First-principles data

With DFT (PBE), we obtain for Al4Mg4LaLi4 in I4/mmm a unit-cell volume of 509.1 Å³, a number of atoms in the cell of 26 and a volume per atom of 19.58 Å³. With DFT-LDA, we obtain for CuTlS in P4/nmm a volume of the conventional unit cell (Z = 2) of 115.1 Å³ and a volume per atom of 19.19 Å³. Calculations on BaSr2 in R-3m with DFT (r2SCAN) yield a volume of the unit cell (hexagonal axes, 9 atoms) of 537.9 Å³. With DFT (r2SCAN), we obtain for TiAl2MgO6 in P4/mmm a unit-cell volume of 92.60 Å³, a number of atoms in the cell of 10 and a volume per atom of 9.260 Å³. Calculations on VO2 in Cmcm with r2SCAN+U yield a cell volume V (24 atoms) of 285.1 Å³. With DFT (r2SCAN), we obtain for ZnBa4Si3 in Amm2 a unit cell volume of 529.3 Å³ and a number of formula units Z of 2. Calculations on Be2SrAs2 in I4/mmm with DFT (r2SCAN) yield a volume of the unit cell (10 atoms) of 185.1 Å³ and a volume per atom of 18.51 Å³. Calculations on SiH4 in I-43m with vdW-DF2 yield a unit cell volume of 137.7 Å³, a number of atoms in the cell of 10 and a volume per atom of 13.77 Å³. Calculations on Ag2TaTi in P2/m with DFT (PBE) yield a volume of the unit cell of 70.17 Å³ and a number of atoms in the cell of 4. Calculations on HgRu3C in R-3m with SevenNet-0 (machine-learned potential) yield a volume of the unit cell (hexagonal axes) of 208.6 Å³ and a number of atoms in the cell of 15. With DFT (PBEsol), we obtain for GaZnLa in Imm2 a unit-cell volume (12 atoms) of 259.2 Å³. Calculations on VRh in Cmmm with DFT (PBEsol) yield a unit cell volume (Z = 4) of 105.3 Å³ and a volume per atom of 13.16 Å³. Calculations on CdCaAsBr in P-6m2 with DFT-LDA yield a unit-cell volume (Z = 1) of 114.0 Å³. With Stillinger-Weber (force field), we obtain for Zn5S3SeTe in R3m a unit cell volume (hexagonal axes) of 670.1 Å³ and a number of formula units Z of 3. With DFT (r2SCAN), we obtain for Al3AuY3Ge2 in P-62m a cell volume (Z = 1) of 182.5 Å³ and a volume per atom of 20.28 Å³. With DFT (r2SCAN), we obtain for AuAgBr2 in C2 a unit-cell volume (8 atoms) of 233.5 Å³. With vdW-DF-cx, we obtain for CdBF4I in C2 a conventional cell volume (14 atoms) of 279.6 Å³. Calculations on Zn3Hg3S2Se4 in P3m1 with DFT-LDA yield a unit cell volume of 282.8 Å³ and a number of atoms in the cell of 12. Calculations on AlB2-type YB2 in P6/mmm with MACE-MPA-0 (a learned potential that was trained on PBE), at its own relaxed structure and not DFT's yield a cell volume V (3 atoms) of 35.85 Å³. Calculations on rock-salt GaN in Fm-3m with DFT (PBEsol) yield a unit cell volume of 76.49 Å³, a number of formula units Z of 4 and a volume per atom of 9.561 Å³. Calculations on rock salt VC with DFT (PBEsol) yield a cell volume V (8 atoms) of 70.41 Å³. With SevenNet-0 (machine-learned potential), we obtain for Al2ZnW in I-4m2 a conventional cell volume (8 atoms) of 117.9 Å³. Calculations on Ga2ZnGeAs4 in I-42m with DFT (r2SCAN) yield a cell volume V (Z = 2) of 362.2 Å³. Calculations on PbHfSi2O8 in I-4m2 with r2SCAN0+SOC yield a volume of the unit cell (Z = 2) of 261.8 Å³.